DFT (r2SCAN) gives ScMnCoSi2 (scandium manganese cobalt silicide) (space group I-4m2) a scandium 3d occupation number per atom of 1.9, a scandium 3d band centre (filled states only, Fermi level at zero) of -2.30 eV, a manganese 3d occupation number per atom of 5.8, a manganese 3d band centre (filled states only, Fermi level at zero) of -2.85 eV, a cobalt 3d occupation number per atom of 8.0 and a cobalt 3d band centre (filled states only, Fermi level at zero) of -2.16 eV.
DFT (r2SCAN) gives La3Au2In3 intermetallic (space group P-62m) a Fermi-level DOS including spin-orbit effects of 0.60 per eV per atom.
DFT (r2SCAN) gives Ag2AuSn4 intermetallic (space group R-3m) (at 2.5 GPa) an electronic density of states near the Fermi level (within about 0.2 eV) of 0.401 states/eV per atom.
DFT (r2SCAN) predicts that CaTiSb (calcium titanium antimonide) (space group P4/nmm) has a net spin moment of 0.00 μ_B/atom.
r2SCAN + SOC predicts that positive charge carriers (holes) in Y2P4O13 (space group C2221) has a 900 K Seebeck coefficient when doped to 1e+18 carriers per cubic centimeter of 778 uV/K, a 900 K Seebeck coefficient when doped to 1e+19 carriers per cubic centimeter of 580 uV/K, a 900 K Seebeck coefficient when doped to 1e+20 carriers per cubic centimeter of 381 uV/K and a 900 K Seebeck coefficient when doped to 1e+21 carriers per cubic centimeter of 180 uV/K.
HSE06+D3(BJ) gives WV2S5Te (space group Cm) (lattice parameters set to WMo2S5Te values) a computed energy band gap of 0.00 eV.
r2SCAN+rVV10 gives FrAgZrSe3 (francium silver zirconium selenide) (space group Cmcm) a distance between the nearest silver and selenium atoms of 2.56 Å, a distance between the nearest zirconium and selenium atoms of 2.75 Å and a distance between the nearest francium and selenium atoms of 3.64 Å.
DFT (r2SCAN) predicts that Mg2Ir12Si7 (magnesium iridium silicide) (space group P-6) has an ωp of 1.42 eV, an rms Fermi velocity ⟨v_F²⟩^(1/2) of 2.28 ×10⁵ m/s, a ρ0λ product of 60.0 ×10⁻¹⁶ Ω m², a minimum plasma energy ħω_p of 0.83 eV, an ωp,max of 2.16 eV and an electrical resistivity times electron mean free path (ρ·λ) for transport along the best axis of 26.7 ×10⁻¹⁶ Ω m².
DFT (r2SCAN) predicts that Ti2RuIr (space group Fm-3m) has a bulk modulus of 231 GPa.
r2SCAN+rVV10 gives Fr4TlSbCl12 (space group P4/mmm) an average Bader volume per Fr atom of 40.0 Å^3, an average Bader volume per Tl atom of 17.4 Å^3, an average Bader volume per Sb atom of 12.2 Å^3 and an average Bader volume per Cl atom of 31.5 Å^3.
r2SCAN+rVV10 predicts that AcHIBr (space group R3m) has a pressure derivative of the band gap of -60.9 meV/GPa, a computed volumetric deformation potential of the energy gap of 1.18 eV, a computed hydrostatic deformation potential of the lowest direct gap (dE/d ln V) of 1.49 eV and a bulk modulus of 19.3 GPa.
DFT (r2SCAN) gives the (001) surface of Ba2AgTeO6 (space group I4/m) (ending in half a plane of Ba over O, from the bulk band edges) an E_vac − E_CBM of 3.14 eV.
DFT (r2SCAN) predicts that WNi8Pt3 intermetallic (space group Pm) has a principal EFG component Vzz at the W site of 14.9 ×10²¹ V/m².
DFT (PBEsol) gives SrBa3S4 (space group Cmmm) a K0 of 48 GPa.
hybrid DFT (HSE06) predicts that N on O's site next to Sb on Sn's site in rutile SnO2 (space group P42/mnm) has a (0/+1) CTL above the VBM of 1.76 eV and a (0/+1) CTL below the CBM of 1.08 eV.
DFT (r2SCAN) gives TiRh2 intermetallic (space group Cmmm) an E_f of -0.76 eV/atom.
DFT (r2SCAN) gives TaNbMnB4 (space group Imm2) an ωp of 4.15 eV, an rms Fermi velocity ⟨v_F²⟩^(1/2) of 5.11 ×10⁵ m/s, a ρ0λ product of 15.4 ×10⁻¹⁶ Ω m², a minimum plasma energy ħω_p of 3.57 eV, an ωp,max of 4.68 eV and an electrical resistivity times electron mean free path (ρ·λ) for transport along the best axis of 12.0 ×10⁻¹⁶ Ω m².
r2SCAN+rVV10 gives Au4SnBi2Sb (space group I4/mmm) a hyperbolic bandwidth of 0.00 eV and an average interband ε₂ between 800 and 2500 nm of 45.
DFT (r2SCAN) gives CuNb(PO4)2 (space group P21/m) (calculated at 600 K) a wavenumber below which vibrational modes carry 50% of the heat current of 52 cm⁻¹ and a wavenumber below which vibrational modes carry 90% of the heat current of 235 cm⁻¹.
r2SCAN+U gives Lu2VO5 (lutetium vanadium oxide) (space group P21/m) a calculated density of 7.55 g/cm³ and a ΔE vs. competing phases of 52 meV atom⁻¹.
r2SCAN+rVV10 gives Sc2TiTe4 (scandium titanium telluride) (space group C2/m) a net spin moment of 0.00 μ_B/atom.
r2SCAN + SOC predicts that C7H4N3OTl (space group P-1) (remark: The holes are so heavy that they may hop rather than move in bands, which the calculation assumes) has an intrinsic Seebeck coefficient at 900 K with DOS scattering of -706 uV/K.
DFT (r2SCAN) predicts that Y2HfAg (space group P4/mmm) has a hyperbolic bandwidth of 0.00 eV and an average interband ε₂ between 800 and 2500 nm of 34.
r2SCAN+rVV10 gives I-Cu2WSe4 (calculated at 600 K) a median phonon group velocity (heat-carrying modes, minimum-κ direction) of 1.1 km/s and a median relaxation time of heat-carrying phonons along the lowest-κ direction of 22 ps.